With r2SCAN+D4, we obtain for Sb2(NH3)NHCl12 in P1 a calculated density of 2.53 g/cm3 and a decomposition energy (negative if stable) of 187 meV/atom. Calculations on Na5IO6 in C2/m with DFT-PBE yield a calculated density of 3.61 g/cm3, a decomposition energy (negative if stable) of -274 meV/atom and a cohesive energy of 3.41 eV per atom. Calculations on NaTlF2 in P4/mmm with DFT (r2SCAN) yield a calculated density of 6.17 g/cm3, a decomposition energy (negative if stable) of 140 meV/atom and a cohesive energy of 3.51 eV per atom. Calculations on Ac2Ti3O9 in P4/mmm with r2SCAN+U yield a calculated density of 6.70 g/cm3 and a decomposition energy (negative if stable) of 21 meV/atom. With DFT-PBE, we obtain for MnOF in Pnma a calculated density of 3.70 g/cm3, a decomposition energy (negative if stable) of 43 meV/atom and a cohesive energy of 4.69 eV per atom. With r2SCAN+rVV10, we obtain for BaHgSbH in P4/nmm a calculated density of 7.79 g/cm3, a cohesive energy of 2.64 eV per atom and a total density of states (TDOS) at E_F of 0.16 per eV per atom. With r2SCAN+U, we obtain for Li2Fe3OsO8 in Cc a calculated density of 5.70 g/cm3 and a decomposition energy (negative if stable) of 54 meV/atom. Calculations on Ga4GeAs3 in P-43m with DFT (r2SCAN) yield a calculated density of 5.22 g/cm3, a cohesive energy of 3.25 eV per atom and a total density of states (TDOS) at E_F of 0.396 per eV per atom. Calculations on NaCrTe2 in P-3m1 with r2SCAN+rVV10 yield a calculated density of 5.30 g/cm3, a decomposition energy (negative if stable) of -52 meV/atom and a cohesive energy of 3.23 eV per atom. Calculations on Na3LuF6 in Pm with r2SCAN+rVV10 yield a calculated density of 4.44 g/cm3 and a cohesive energy of 4.84 eV per atom. With DFT (r2SCAN), we obtain for Li2NiO3 in C2/m a calculated density of 4.24 g/cm3, a decomposition energy (negative if stable) of -81 meV/atom and a cohesive energy of 4.39 eV per atom. With r2SCAN+rVV10, we obtain for PdPtCl6 in C2/c (NSP calculation) a calculated density of 4.69 g/cm3 and a cohesive energy of 2.98 eV per atom. Calculations on MoCu2Al in F-43m with DFT-PBEsol yield a calculated density of 7.869 g/cm3, a nearest-neighbor distance averaged over all atoms of 2.578 Å, a lattice parameter along the a axis of 5.954 Å and a mean bond length between the Mo site and its 8 nearest neighbours of 2.578 Å. Calculations on Na3BiO4 in P2/c with DFT (r2SCAN) yield a calculated density of 5.48 g/cm3, a decomposition energy (negative if stable) of -74 meV/atom and a cohesive energy of 3.64 eV per atom. Calculations on SrSiH in Cmcm with r2SCAN+rVV10 yield a calculated density of 3.27 g/cm3, a decomposition energy (negative if stable) of 66 meV/atom, a cohesive energy of 3.53 eV per atom and a total density of states (TDOS) at E_F of 0.23 per eV per atom. Calculations on K2Ba(O2)2 in C2/m with DFT (r2SCAN) yield a calculated density of 3.72 g/cm3, a decomposition energy (negative if stable) of 19 meV/atom and a cohesive energy of 3.71 eV per atom.